Calculated properties

Calculations on Ca2Mg12Au7 in P-6, #174 with r²SCAN yield a g(EF) of 0.40 per eV per atom.
With r²SCAN, we obtain for Ni2PdSn4 in R-3m, #166 a g(EF) of 0.31 per eV per atom.
Calculations on Ca4Ag3Sn in R-3m, #166 with r²SCAN yield a g(EF) of 0.44 per eV per atom.
With r²SCAN, we obtain for SrPdSn in P-62m, #189 a g(EF) of 0.44 per eV per atom.
With r²SCAN, we obtain for ordered YSe0.8S0.2 in I4/mmm, #139 a g(EF) of 0.48 per eV per atom.
Calculations on Pd4Cu3Ag2 in C2/m, #12 with r²SCAN yield a g(EF) of 0.42 per eV per atom.
With r²SCAN, we obtain for Zr2Pd2Zn3 in C2/m a g(EF) of 0.54 per eV per atom.
Calculations on Ca2Pd4Ga3Si in P-4m2 with r²SCAN yield a g(EF) of 0.51 per eV per atom.
Calculations on Ba3ScIr2O9 in P-3m1, #164 with r²SCAN yield a g(EF) of 0.22 per eV per atom.
Calculations on SrMn2Si2 in I4/mmm with r²SCAN yield a g(EF) of 0.23 per eV per atom.
Calculations on Ta5W5Mo2 in C2/m with r²SCAN yield a g(EF) of 0.51 per eV per atom.
Calculations on NiAuO2 in P63/mmc with r2SCAN+U yield a g(EF) of 0.52 per eV per atom.
Calculations on AgAu4Zn4 in I4/m, #87 with r²SCAN yield a g(EF) of 0.26 per eV per atom.
With r²SCAN, we obtain for SrCa2Au4 in Immm, #71 a g(EF) of 0.40 per eV per atom.
Calculations on Mo2P in P21/m with r²SCAN yield a g(EF) of 0.50 per eV per atom.
Calculations on Co2Ni3Pt4 in C2/m, #12 with r²SCAN yield a g(EF) of 0.76 per eV per atom.
Calculations on MgCuAg in P4/nmm, #129 with r²SCAN yield a g(EF) of 0.29 per eV per atom.
With r²SCAN, we obtain for Ba2PtGa3 in Pmm2, #25 a g(EF) of 0.45 per eV per atom.
With r²SCAN, we obtain for CrNiPt14 in P4/mmm a g(EF) of 1.35 per eV per atom.
Calculations on Sc6HfIn5 in Immm, #71 with r²SCAN yield a g(EF) of 0.69 per eV per atom.
With r²SCAN, we obtain for ordered NiTe0.5Se0.5 in Amm2, #38 a g(EF) of 0.52 per eV per atom.
Calculations on Pd6Cu5Sn in Cmmm with r²SCAN yield a g(EF) of 0.22 per eV per atom.
With r²SCAN, we obtain for Nb2Pd3Pt4 in C2/m a g(EF) of 0.54 per eV per atom.
Calculations on Ti3In in Pm-3m, #221 with r²SCAN yield a g(EF) of 0.58 per eV per atom.
Calculations on LaYNi2Si2 in P-3m1 with r²SCAN yield a g(EF) of 0.81 per eV per atom.
With r²SCAN, we obtain for SrAg2In2 in Pnma, #62 a g(EF) of 0.50 per eV per atom.
With r²SCAN, we obtain for Ca2Cu5Si3 in Ibam, #72 a g(EF) of 0.36 per eV per atom.
With r²SCAN, we obtain for Y3NiIn5 in P-62m, #189 a g(EF) of 0.29 per eV per atom.
With r²SCAN, we obtain for Ni4Fe4PdS8 in F-43m, #216 a g(EF) of 0.36 per eV per atom.
Calculations on Sc5Sn2Bi2 in Cmce with r²SCAN yield a g(EF) of 0.61 per eV per atom.
With r2SCAN+rVV10, we obtain for ZrVTe4 in P2/m, #10 a g(EF) of 0.36 per eV per atom.
Calculations on SrNi2Si2 in Fddd, #70 with r²SCAN yield a g(EF) of 0.58 per eV per atom.